cubic InN (F$\bar{4}$3m) by r2SCAN → interband ε2 (0.5 eV) 3.6, interband ε2 (0.75 eV) 3.3, interband ε2 (1 eV) 3.1, interband ε2 (1.25 eV) 3.0, interband ε2 (1.5 eV) 2.9, interband ε2 (2 eV) 2.7
tetragonal TaRh (P4/mmm) by r2SCAN → interband ε2 (0.5 eV) 36, interband ε2 (0.75 eV) 22, interband ε2 (1 eV) 17, interband ε2 (1.25 eV) 15, interband ε2 (1.5 eV) 15, interband ε2 (2 eV) 27
tetragonal Zr$_{6}$IrPd (I4/mmm) by r2SCAN → interband ε2 (3 eV) 13, interband ε2 (5 eV) 10
tetragonal MgPtAuIn (P4mm) by r2SCAN → interband ε2 (3 eV) 8.7, interband ε2 (5 eV) 5.1
D023-VAl$_{3}$ by r2SCAN → interband ε2 (0.5 eV) 44, interband ε2 (0.75 eV) 38, interband ε2 (1 eV) 28, interband ε2 (1.25 eV) 25, interband ε2 (1.5 eV) 22, interband ε2 (2 eV) 24
ZrSiP2 (Pm) by r2SCAN → interband ε2 (3 eV) 20, interband ε2 (5 eV) 17
tetragonal Fe$_{2}$RuZnN (P4/mmm) by r2SCAN → interband ε2 (3 eV) 13, interband ε2 (5 eV) 8.2
tetragonal SrAu$_{3}$Zn (I4mm) by r2SCAN → interband ε2 (3 eV) 5.2, interband ε2 (5 eV) 4.5
tetragonal V$_{2}$WMo (P4/mmm) by r2SCAN → interband ε2 (0.5 eV) 53, interband ε2 (0.75 eV) 32, interband ε2 (1 eV) 29, interband ε2 (1.25 eV) 26, interband ε2 (1.5 eV) 27, interband ε2 (2 eV) 26
tetragonal Y$_{2}$PdN$_{2}$ (I4/mmm) by r2SCAN → interband ε2 (3 eV) 4.0, interband ε2 (5 eV) 4.0
tetragonal Pd$_{5}$Pt$_{4}$Ge$_{4}$ (I4/m) by r2SCAN → interband ε2 (0.5 eV) 58, interband ε2 (0.75 eV) 51, interband ε2 (1 eV) 46, interband ε2 (1.25 eV) 34, interband ε2 (1.5 eV) 26, interband ε2 (2 eV) 19
orthorhombic Y$_{2}$PdPt (Pmc2$_{1}$) by r2SCAN → interband ε2 (3 eV) 11, interband ε2 (5 eV) 7.3
tetragonal MgNb$_{2}$Rh$_{3}$ (P4/mmm) by r2SCAN → interband ε2 (3 eV) 18, interband ε2 (5 eV) 13
hexagonal La$_{3}$NiGa$_{5}$ (P$\bar{6}$2m) by r2SCAN → interband ε2 (3 eV) 16, interband ε2 (5 eV) 7.0
tetragonal PtAlTeO$_{6}$ (P4$_{2}$nm) by r2SCAN → interband ε2 (3 eV) 1.4, interband ε2 (5 eV) 3.4
orthorhombic La$_{2}$YGa$_{4}$ (Immm) by r2SCAN → interband ε2 (0.5 eV) 28, interband ε2 (0.75 eV) 26, interband ε2 (1 eV) 28, interband ε2 (1.25 eV) 25, interband ε2 (1.5 eV) 20, interband ε2 (2 eV) 18
tetragonal LaCu$_{2}$GaP (I4mm) by r2SCAN → interband ε2 (0.5 eV) 2.7, interband ε2 (0.75 eV) 32, interband ε2 (1 eV) 27, interband ε2 (1.25 eV) 28, interband ε2 (1.5 eV) 20, interband ε2 (2 eV) 16
tetragonal Sr$_{9}$CaSi$_{6}$ (I4/m) by r2SCAN → interband ε2 (3 eV) 11, interband ε2 (5 eV) 5.1
tetragonal Nb$_{6}$PtGa (I4/mmm) by r2SCAN → interband ε2 (3 eV) 19, interband ε2 (5 eV) 14
hexagonal LaGa$_{2}$ (P6/mmm) by r2SCAN → interband ε2 (0.5 eV) 5.5, interband ε2 (0.75 eV) 8.4, interband ε2 (1 eV) 13, interband ε2 (1.25 eV) 17, interband ε2 (1.5 eV) 33, interband ε2 (2 eV) 13
cubic La$_{2}$AgZn$_{6}$ (Fm$\bar{3}$m) by r2SCAN → interband ε2 (0.5 eV) 78, interband ε2 (0.75 eV) 53, interband ε2 (1 eV) 46, interband ε2 (1.25 eV) 36, interband ε2 (1.5 eV) 27, interband ε2 (2 eV) 18
cubic Ti$_{6}$SnSb (Pm$\bar{3}$) by r2SCAN → interband ε2 (3 eV) 13, interband ε2 (5 eV) 7.0
orthorhombic Eu$_{2}$Ge (Pnma) by r2SCAN → interband ε2 (3 eV) 12, interband ε2 (5 eV) 6.1
Zr6Zn23 (Fm-3m) by r2SCAN → interband ε2 (3 eV) 15, interband ε2 (5 eV) 8.7